Computed values

At the DFT (r2SCAN) level, the B2 Fe2 Gd1(100) surface (I4/mmm, tetragonal) (5.4 Å thin film) shows a net spin moment of 2.01 μB/atom.